Computed values

Crystal & Symmetry & Functional & Result \\
\hline
zinc-blende CdSe & F-43m & DFT (PBEsol) & unit cell volume 225.9 Å³; number of formula units Z 4; volume per atom 28.24 Å³ \\
KAlTe2 & I4/mcm & r2SCAN+D3(BJ) & unit cell volume 506.4 Å³; number of atoms in the cell 16 \\
MnBeP & Pnma & r2SCAN meta-GGA & unit cell volume 143.0 Å³; number of formula units Z 4 \\
Sr3Zn2Bi4 & C2/m & r2SCAN+rVV10 & unit cell volume (18 atoms) 562.1 Å³ \\
Ag3PSe4 & Pmn2_1 & r2SCAN meta-GGA & unit cell volume (16 atoms) 390.1 Å³ \\
wurtzite InP & P63mc & GFN1-xTB (tight binding) & unit cell volume 106.8 Å³; number of atoms in the cell 4 \\
MnRh2Ga & Fm-3m & SevenNet-0 (machine-learned potential) & unit cell volume (16 atoms) 223.8 Å³ \\
SrPt3Bi3 & P6_3/m & r2SCAN+rVV10 & unit cell volume (14 atoms) 354.2 Å³; volume per atom 25.30 Å³ \\
LiFeS2O8 & C2/m & DFT (PBEsol) & unit cell volume 276.1 Å³; number of atoms in the cell 24 \\
Co2NiAl3 & P3m1 & DFT (PBEsol) & unit cell volume 74.20 Å³; number of atoms in the cell 6 \\
CdCuO2 & R3m & SevenNet-l3i5 (machine-learned potential) & unit cell volume (hexagonal axes, 12 atoms) 171.7 Å³; volume per atom 14.31 Å³ \\
CsBiNb2O7 & P4/mmm & r2SCAN meta-GGA & unit cell volume (Z = 1) 171.7 Å³ \\